Simulation summary

- Be2TeSe (space group P-4m2), (110) surface, ending in half a plane of Be over TeSe: r2SCAN surface energy per unit area 0.7 J m-2
- zircon ScVO₄, zirconium-for-scandium substitution: r2SCAN with HSE06 band edges (remark: further charges may be stable) photoluminescence linewidth at room temperature for recombination of a valence-band hole with the defect in charge state 0 0.67 eV